Simulation summary

formula  space group  system  measured  method  computed bandgap [eV]
Y3AlO6  Cmc21  -  -  DD-RSH-CAM with spin-orbit coupling  7.51
HfZr2SSe5  P3m1  -  -  HSE06+D3(BJ)  1.10
Gd3O4Cl  Cmcm  -  -  r²SCAN  4.43
MgZnO2  P-6m2  +3% biaxial strain in the (10-10) plane  Mg0.5Zn0.5O (alloy): band gap 4.5 eV (film, metastable solid solution)  WC  1.22
U2N3H  C2/m  -  -  HSE  0.92
Cr4SnS8(001)  F-43m  15.0 Å thick  -  GGA-PBEsol  0.00
ordered Mg0.5Hg0.5Te  Pmn21  at p = 1 GPa  -  DD-PBE0  1.34
TlNaBi2Ti4O12  Amm2  -  -  DD-RSH-CAM  3.73
NiFe2SiO6  P-1  -  -  r2SCAN+U  2.58
K2PdPuO6  I4/mmm  -  -  r²SCAN  0.00
MnSnF4  P-1  -  -  r2SCAN+U  3.41
VOsB4  Pmma  -  -  r²SCAN  0.00